First-principles data

formula & symmetry & case & theory & result \\
\hline
orthorhombic Cd₄Te₃S & Pmm2 & at 300 K & r2SCAN+rVV10 & κ_ph 3.1 W m⁻¹ K⁻¹; monoisotopic lattice thermal conductivity 3.1 W m⁻¹ K⁻¹; lattice thermal conductivity at a grain size of 100 nm 1.6 W m⁻¹ K⁻¹; thermal diffusivity of the lattice 2.5 mm²/s; isochoric volumetric heat capacity 1.25 MJ/(m³ K); anharmonic phonon linewidth as a percentage of phonon frequency (weighted by heat capacity) 2.6 \\
orthorhombic SrLaCoO₄ & Cmcm & at 300 K & r2SCAN+U & lattice thermal conductivity along the a axis 4.6 W m⁻¹ K⁻¹; lattice thermal conductivity along the b axis 3.5 W m⁻¹ K⁻¹; LTC along the c-axis 4.9 W m⁻¹ K⁻¹ \\
ZnGeO3 & Pnma & at 300 K & DFT-r2SCAN & κ_ph 6.9 W m⁻¹ K⁻¹; monoisotopic lattice thermal conductivity 7.0 W m⁻¹ K⁻¹; lattice thermal conductivity at a grain size of 100 nm 4.9 W m⁻¹ K⁻¹; thermal diffusivity of the lattice 2.0 mm²/s; isochoric volumetric heat capacity 3.36 MJ/(m³ K); anharmonic phonon linewidth as a percentage of phonon frequency (weighted by heat capacity) 2.4 \\
EuIBr & Pnma & at 600 K & r2SCAN+rVV10 & κ_ph 0.46 W m⁻¹ K⁻¹; monoisotopic lattice thermal conductivity 0.46 W m⁻¹ K⁻¹; lattice thermal conductivity at a grain size of 100 nm 0.44 W m⁻¹ K⁻¹; thermal diffusivity of the lattice 0.36 mm²/s; isochoric volumetric heat capacity 1.29 MJ/(m³ K); anharmonic phonon linewidth as a percentage of phonon frequency (weighted by heat capacity) 7.8 \\